{"compound": "melt-quenched amorphous Nb0.35Ta0.24Ti0.16Te0.25O2.295", "method": "r2SCAN+rVV10", "remark": "a learned potential made the glass", "vibrational entropy S_vib at 300 K [k_B per atom]": 2.45, "phonon zero-point energy [meV atom⁻¹]": 70.0}
{"compound": "Ba12Pt5Au", "space_group": "C2/m", "method": "r2SCAN+rVV10", "distance to the convex hull [meV atom⁻¹]": 2, "cohesive energy [eV per atom]": 4.04, "D(E_F) [per eV per atom]": 0.54, "bare linear specific-heat coefficient γ_b [mJ/(mol K²)]": 22.9, "ρ [g/cm3]": 5.77, "SOC-corrected formation energy [eV per atom]": -0.603}
{"compound": "BaSrSn2Sb", "space_group": "No. 44", "method": "r2SCAN+rVV10", "distance to the convex hull [meV atom⁻¹]": 106, "cohesive energy [eV per atom]": 3.58, "D(E_F) [per eV per atom]": 0.36, "bare linear specific-heat coefficient γ_b [mJ/(mol K²)]": 4.25, "ρ [g/cm3]": 5.41, "SOC-corrected formation energy [eV per atom]": -0.805}
{"compound": "Pd4Cu3", "space_group": "No. 146", "method": "PBEsol+DMFT", "Sommerfeld coefficient γ [mJ/(mol K²)]": 6.727}
{"compound": "Sc8Ni2Ir", "space_group": "No. 12", "method": "r2SCAN", "distance to the convex hull [meV atom⁻¹]": 0.0, "cohesive energy [eV per atom]": 4.87, "D(E_F) [per eV per atom]": 0.77, "bare linear specific-heat coefficient γ_b [mJ/(mol K²)]": 19.9, "ρ [g/cm3]": 5.13, "SOC-corrected formation energy [eV per atom]": -0.441}
{"compound": "CoV2S4", "space_group": "No. 12", "method": "r2SCAN", "constant-volume heat capacity (Cv, 50 K) [J/(mol K)]": 23.8, "constant-volume heat capacity (Cv, 100 K) [J/(mol K)]": 76.3, "constant-volume heat capacity (Cv, 200 K) [J/(mol K)]": 135.1, "constant-volume heat capacity (Cv, 298 K) [J/(mol K)]": 154.7, "constant-volume heat capacity (Cv, 600 K) [J/(mol K)]": 169.4, "constant-volume heat capacity (Cv, 1000 K) [J/(mol K)]": 172.9}
{"compound": "melt-quenched amorphous Sn0.39Ga0.37In0.24O1.69", "method": "r2SCAN+rVV10", "remark": "a learned potential made the glass", "vibrational entropy S_vib at 300 K [k_B per atom]": 2.41, "phonon zero-point energy [meV atom⁻¹]": 67.7}
{"compound": "LaSiP3", "space_group": "No. 14", "method": "r2SCAN", "constant-volume heat capacity (Cv, 50 K) [J/(mol K)]": 25.0, "constant-volume heat capacity (Cv, 100 K) [J/(mol K)]": 57.5, "constant-volume heat capacity (Cv, 200 K) [J/(mol K)]": 93.0, "constant-volume heat capacity (Cv, 298 K) [J/(mol K)]": 107.5, "constant-volume heat capacity (Cv, 600 K) [J/(mol K)]": 120.0, "constant-volume heat capacity (Cv, 1000 K) [J/(mol K)]": 123.0}
{"compound": "Tl2Zr3S6", "space_group": "No. 12", "method": "r2SCAN, harmonic, at constant volume", "C_V(298 K) from r2SCAN harmonic phonons [J/(mol K)]": 254}
{"compound": "ZnNiGaO4", "space_group": "No. 15", "method": "r2SCAN+U", "lattice vibrational entropy at 50 K [J/(mol K)]": 4.2, "lattice vibrational entropy at 100 K [J/(mol K)]": 23.1, "lattice vibrational entropy at 200 K [J/(mol K)]": 72.1, "lattice vibrational entropy at 298 K [J/(mol K)]": 118.3, "lattice vibrational entropy at 600 K [J/(mol K)]": 221.9, "lattice vibrational entropy at 1000 K [J/(mol K)]": 306.6}
{"compound": "trilithium tantalate (Li3TaO4)", "space_group": "No. 13", "method": "r2SCAN", "crystal density (300 K) [g/cm3]": 5.79, "static bulk modulus [GPa]": 101, "K(T = 0 K) [GPa]": 95, "K(T = 300 K) [GPa]": 91, "C_p(300 K) [J/(mol K)]": 156.0, "specific heat capacity at 300 K [kJ/(kg K)]": 0.587}
{"compound": "Mn22NiC6", "space_group": "No. 225", "method": "r2SCAN", "distance to the convex hull [meV atom⁻¹]": 76, "cohesive energy [eV per atom]": 4.20, "D(E_F) [per eV per atom]": 0.52, "bare linear specific-heat coefficient γ_b [mJ/(mol K²)]": 35.4, "ρ [g/cm3]": 7.27}
{"compound": "Tl2AgSnTe4", "space_group": "C2", "method": "r2SCAN+rVV10", "distance to the convex hull [meV atom⁻¹]": 57, "cohesive energy [eV per atom]": 2.87, "D(E_F) [per eV per atom]": 0.34, "bare linear specific-heat coefficient γ_b [mJ/(mol K²)]": 6.40, "ρ [g/cm3]": 7.15, "SOC-corrected formation energy [eV per atom]": -0.169}
{"compound": "La2YP2", "space_group": "No. 127", "method": "r2SCAN+rVV10", "distance to the convex hull [meV atom⁻¹]": 43, "cohesive energy [eV per atom]": 5.42, "D(E_F) [per eV per atom]": 0.81, "bare linear specific-heat coefficient γ_b [mJ/(mol K²)]": 9.50, "ρ [g/cm3]": 5.59}
{"compound": "HfNiZnAl", "space_group": "F-43m", "method": "r2SCAN", "distance to the convex hull [meV atom⁻¹]": 96, "cohesive energy [eV per atom]": 4.45, "D(E_F) [per eV per atom]": 0.34, "bare linear specific-heat coefficient γ_b [mJ/(mol K²)]": 3.16, "ρ [g/cm3]": 9.30, "SOC-corrected formation energy [eV per atom]": -0.434}
{"compound": "YRh3Si2", "space_group": "No. 74", "method": "r2SCAN", "distance to the convex hull [meV atom⁻¹]": 0.0, "cohesive energy [eV per atom]": 6.09, "D(E_F) [per eV per atom]": 0.16, "bare linear specific-heat coefficient γ_b [mJ/(mol K²)]": 2.22, "ρ [g/cm3]": 7.99}
{"compound": "URhSb", "space_group": "No. 216", "method": "r2SCAN", "distance to the convex hull [meV atom⁻¹]": 0.0, "cohesive energy [eV per atom]": 5.26, "D(E_F) [per eV per atom]": 0.23, "bare linear specific-heat coefficient γ_b [mJ/(mol K²)]": 1.65, "ρ [g/cm3]": 10.85, "SOC-corrected formation energy [eV per atom]": -0.792, "measured": "Sommerfeld coefficient = 2.1 mJ/(mol K²) (MgAgAs type, low-temperature C/T, lowest T or extrapolated to 0 K)"}
{"compound": "Fe2RhAl3", "space_group": "P4/mmm", "method": "r2SCAN", "distance to the convex hull [meV atom⁻¹]": 47, "cohesive energy [eV per atom]": 4.76, "D(E_F) [per eV per atom]": 0.41, "bare linear specific-heat coefficient γ_b [mJ/(mol K²)]": 5.82, "ρ [g/cm3]": 6.38}
{"compound": "Er4I5", "space_group": "No. 12", "method": "r2SCAN+rVV10", "distance to the convex hull [meV atom⁻¹]": 62, "D(E_F) [per eV per atom]": 0.29, "bare linear specific-heat coefficient γ_b [mJ/(mol K²)]": 6.12, "ρ [g/cm3]": 7.28, "total magnetic moment μ_tot excluding 4f electrons [μB per formula unit]": 0.00, "SOC-corrected formation energy [eV per atom]": -1.110}
{"compound": "La5Mg", "space_group": "No. 123", "method": "r2SCAN", "distance to the convex hull [meV atom⁻¹]": 1, "cohesive energy [eV per atom]": 3.61, "D(E_F) [per eV per atom]": 1.18, "bare linear specific-heat coefficient γ_b [mJ/(mol K²)]": 16.62, "ρ [g/cm3]": 5.47}
{"compound": "InPb2Sb", "space_group": "No. 122", "method": "r2SCAN+rVV10, harmonic, at constant volume", "C_V(298 K) from r2SCAN harmonic phonons [J/(mol K)]": 97.6}
{"compound": "TlAcI", "space_group": "No. 166", "method": "r2SCAN+rVV10", "constant-volume heat capacity (Cv, 50 K) [J/(mol K)]": 50.4, "constant-volume heat capacity (Cv, 100 K) [J/(mol K)]": 66.9, "constant-volume heat capacity (Cv, 200 K) [J/(mol K)]": 72.6, "constant-volume heat capacity (Cv, 298 K) [J/(mol K)]": 73.8, "constant-volume heat capacity (Cv, 600 K) [J/(mol K)]": 74.7, "constant-volume heat capacity (Cv, 1000 K) [J/(mol K)]": 74.7}
{"compound": "IrRh", "space_group": "R-3m", "method": "PET-OMAD-S (machine-learned potential)", "S(298.15 K) [J/(mol K)]": 64.20}
{"compound": "(110) RhPdNiAl surface", "space_group": "No. 216", "system": "8.4 Å slab", "method": "PBEsol+DMFT", "Sommerfeld coefficient γ [mJ/(mol K²)]": 51.56}
{"compound": "MoGe", "space_group": "No. 129", "method": "PBEsol+DMFT", "Sommerfeld coefficient γ [mJ/(mol K²)]": 1.366}
{"compound": "Ti2N2S", "space_group": "No. 164", "method": "r2SCAN", "distance to the convex hull [meV atom⁻¹]": 54, "cohesive energy [eV per atom]": 5.97, "D(E_F) [per eV per atom]": 0.03, "bare linear specific-heat coefficient γ_b [mJ/(mol K²)]": 0.35, "ρ [g/cm3]": 4.28}
{"compound": "InCl3", "space_group": "C2/m", "method": "r2SCAN+rVV10", "constant-volume heat capacity (Cv, 50 K) [J/(mol K)]": 32.0, "constant-volume heat capacity (Cv, 100 K) [J/(mol K)]": 62.4, "constant-volume heat capacity (Cv, 200 K) [J/(mol K)]": 86.4, "constant-volume heat capacity (Cv, 298 K) [J/(mol K)]": 93.2, "constant-volume heat capacity (Cv, 600 K) [J/(mol K)]": 98.0, "constant-volume heat capacity (Cv, 1000 K) [J/(mol K)]": 99.2, "measured": "heat capacity = 95.3 J/(mol K) (298 K)"}
{"compound": "BaPt", "space_group": "Cmcm", "method": "r2SCAN", "distance to the convex hull [meV atom⁻¹]": 50, "cohesive energy [eV per atom]": 4.70, "D(E_F) [per eV per atom]": 0.08, "bare linear specific-heat coefficient γ_b [mJ/(mol K²)]": 0.40, "ρ [g/cm3]": 9.33, "SOC-corrected formation energy [eV per atom]": -0.781}
{"compound": "CaRhIn4", "space_group": "No. 63", "method": "r2SCAN", "distance to the convex hull [meV atom⁻¹]": 26, "cohesive energy [eV per atom]": 3.35, "D(E_F) [per eV per atom]": 0.42, "bare linear specific-heat coefficient γ_b [mJ/(mol K²)]": 5.94, "ρ [g/cm3]": 7.18}
{"compound": "Gd2W4O15", "space_group": "No. 14", "method": "r2SCAN", "lattice vibrational entropy at 50 K [J/(mol K)]": 59, "lattice vibrational entropy at 100 K [J/(mol K)]": 164, "lattice vibrational entropy at 200 K [J/(mol K)]": 351, "lattice vibrational entropy at 298 K [J/(mol K)]": 494, "lattice vibrational entropy at 600 K [J/(mol K)]": 800, "lattice vibrational entropy at 1000 K [J/(mol K)]": 1050}
{"compound": "Sr6Pt2Ag", "space_group": "No. 162", "method": "r2SCAN", "distance to the convex hull [meV atom⁻¹]": 38, "cohesive energy [eV per atom]": 3.30, "D(E_F) [per eV per atom]": 0.54, "bare linear specific-heat coefficient γ_b [mJ/(mol K²)]": 11.52, "ρ [g/cm3]": 4.74, "SOC-corrected formation energy [eV per atom]": -0.489}
{"compound": "Ti2Cr2AlC3", "space_group": "No. 194", "system": "double counting: fixed, bands: pbesol, kelvin: 600", "method": "PBEsol+DMFT at 600 K with a fixed double counting", "proportion of states on the magnetic ions at the poorer edge of the DMFT band gap, defined as 0 if the gap is absent or set by a broad band [%]": 0.00, "electronic heat capacity coefficient by DMFT [mJ/(mol K²)]": 21.6}